First-principles data

compound  symmetry  method  cell volume V (8 atoms) [Å³]
B20 CoSi  #198  DFT (PBEsol)  84.36